DFT results

## Bi5 Li4 Na5 S12 (#156)
r²SCAN+rVV10 results
density: 4.57 g/cm³
formation energy with respect to competing phases: 50 meV atom⁻¹
atomization energy per atom: 3.36 eV/atom
N(E$_F$): 0.08 per eV per atom

## La1 Ni2 Zn1 (#62)
DFT (PBE) results
density: 7.53 g/cm³
formation energy with respect to competing phases: 48 meV atom⁻¹
atomization energy per atom: 4.03 eV/atom
N(E$_F$): 0.58 per eV per atom

## Bi1 Ni1 Se2 (#129)
DFT (r2SCAN) results
density: 7.22 g/cm³
formation energy with respect to competing phases: 156 meV atom⁻¹
atomization energy per atom: 3.20 eV/atom
N(E$_F$): 0.62 per eV per atom

## NiRu2Be3 (P63/mmc)
DFT (r2SCAN) results
density: 8.04 g/cm³
atomization energy per atom: 5.10 eV/atom
N(E$_F$): 0.72 per eV per atom

## Ag3 As2 Na3 (#166)
DFT (PBE) results
density: 4.71 g/cm³
formation energy with respect to competing phases: 9 meV atom⁻¹
atomization energy per atom: 2.38 eV/atom

## ferruccite (NaBF4) (Cmcm)
r²SCAN+rVV10 results
density: 2.70 g/cm³
formation energy with respect to competing phases: -201 meV atom⁻¹
atomization energy per atom: 5.04 eV/atom
measured: density 2.47 g/cm³ (orthorhombic, 293 K)

## Co1 Cu1 Ga1 (#10)
DFT (r2SCAN) results
density: 9.09 g/cm³
formation energy with respect to competing phases: 46 meV atom⁻¹
atomization energy per atom: 3.90 eV/atom
N(E$_F$): 0.34 per eV per atom

## Al8 Cu9 Gd2 (#166)
DFT (r2SCAN) results
density: 6.50 g/cm³
formation energy with respect to competing phases: 22 meV atom⁻¹
atomization energy per atom: 4.15 eV/atom
N(E$_F$): 0.37 per eV per atom

## Ba3Ni4Sb6 (C2/m)
DFT (PBE) results
density: 6.56 g/cm³
formation energy with respect to competing phases: 29 meV atom⁻¹
atomization energy per atom: 3.72 eV/atom
N(E$_F$): 0.54 per eV per atom

## Bi1 Ca1 Li1 (#189)
DFT (PBE) results
density: 5.29 g/cm³
formation energy with respect to competing phases: 3 meV atom⁻¹
atomization energy per atom: 2.83 eV/atom

## B1 Lu1 Rh3 (#221)
DFT (PBE) results
density: 11.31 g/cm³
formation energy with respect to competing phases: -53 meV atom⁻¹
atomization energy per atom: 6.31 eV/atom
N(E$_F$): 0.76 per eV per atom

## rubidium tin trichloride (#33)
r²SCAN+rVV10 results
density: 3.17 g/cm³
formation energy with respect to competing phases: 27 meV atom⁻¹
atomization energy per atom: 3.31 eV/atom

## Sb (Pm-3m)
DFT (PBE) results
density: 6.73 g/cm³
formation energy with respect to competing phases: 53 meV atom⁻¹
atomization energy per atom: 2.64 eV/atom
N(E$_F$): 0.52 per eV per atom
measured: Sb (R-3m): density 6691 kg/m³, or 6.691 g/cm³ (293 K), cohesive energy 264 kJ/mol (0 K)

## Hf2 O6 Zr1 (#31)
DFT (r2SCAN) results
density: 8.94 g/cm³
formation energy with respect to competing phases: 36 meV atom⁻¹
atomization energy per atom: 7.69 eV/atom

## Gd1 Te6 Ti3 (#12)
r²SCAN+rVV10 results
density: 6.17 g/cm³
atomization energy per atom: 4.43 eV/atom

## Ni3Fe2Te2O12 (R3)
DFT (r2SCAN) results
density: 6.21 g/cm³
formation energy with respect to competing phases: 47 meV atom⁻¹
atomization energy per atom: 4.51 eV/atom

## manganese thiogallate (#33)
DFT (r2SCAN) results
density: 3.52 g/cm³
formation energy with respect to competing phases: -12 meV atom⁻¹
atomization energy per atom: 3.88 eV/atom
measured: density 3.54 g/cm³ (β, quenched from 950-1000 C, X-ray density)

## K1 Mn1 O2 (#12)
r²SCAN+U+rVV10 results
density: 4.09 g/cm³
formation energy with respect to competing phases: 10 meV atom⁻¹

## Se1 Y2 (#164)
DFT (r2SCAN) results
density: 5.07 g/cm³
formation energy with respect to competing phases: 1 meV atom⁻¹
atomization energy per atom: 4.93 eV/atom
N(E$_F$): 0.56 per eV per atom

## NaBiO2 (C2/c), no spin
DFT (PBE) results
density: 6.79 g/cm³
atomization energy per atom: 3.82 eV/atom

## FLiBe (#173)
DFT (r2SCAN) results
density: 1.69 g/cm³
formation energy with respect to competing phases: 69 meV atom⁻¹
atomization energy per atom: 4.76 eV/atom

## ScGeAsO6 (P312)
DFT (r2SCAN) results
density: 5.18 g/cm³
formation energy with respect to competing phases: 21 meV atom⁻¹
atomization energy per atom: 5.32 eV/atom

## B1 Hg1 Ti1 (#63)
DFT (PBE) results
density: 9.87 g/cm³
formation energy with respect to competing phases: 107 meV atom⁻¹
atomization energy per atom: 4.36 eV/atom
N(E$_F$): 0.40 per eV per atom

## antifluorite potassium hexachloroplatinate (#225)
r²SCAN+rVV10 results
density: 3.58 g/cm³
formation energy with respect to competing phases: -145 meV atom⁻¹
atomization energy per atom: 3.28 eV/atom
measured: density 3.5 g/cm³

## Al2 Re1 W1 (#99)
DFT (r2SCAN) results
density: 12.01 g/cm³
formation energy with respect to competing phases: -15 meV atom⁻¹
atomization energy per atom: 5.97 eV/atom
N(E$_F$): 0.21 per eV per atom

## K4 Pd1 Sn4 (#216)
DFT (PBE) results
density: 4.05 g/cm³
formation energy with respect to competing phases: 193 meV atom⁻¹
atomization energy per atom: 2.37 eV/atom
N(E$_F$): 0.13 per eV per atom

## C2 F2 O6 Pb3 (#8)
r²SCAN+rVV10 results
density: 7.44 g/cm³
formation energy with respect to competing phases: 10 meV atom⁻¹
atomization energy per atom: 5.12 eV/atom

## Cr3 Ni3 P2 Si1 (#189)
DFT (r2SCAN) results
density: 6.48 g/cm³
atomization energy per atom: 4.53 eV/atom
N(E$_F$): 0.535 per eV per atom

## ScNiAl (P-62m)
DFT (r2SCAN) results
density: 4.61 g/cm³
atomization energy per atom: 4.73 eV/atom
N(E$_F$): 0.84 per eV per atom

## RbFeAlF7 (P4mm)
DFT (r2SCAN) results
density: 3.52 g/cm³
formation energy with respect to competing phases: 29 meV atom⁻¹
atomization energy per atom: 4.73 eV/atom

## Ba2Mg2Hg (I4/mmm)
DFT (r2SCAN) results
density: 4.60 g/cm³
formation energy with respect to competing phases: 167 meV atom⁻¹
atomization energy per atom: 1.72 eV/atom
N(E$_F$): 0.86 per eV per atom

## ordered Mg$_{0.8}$Zn$_{0.2}$Te (#82)
r²SCAN+rVV10 results
density: 4.12 g/cm³
formation energy with respect to competing phases: 10 meV atom⁻¹
atomization energy per atom: 3.07 eV/atom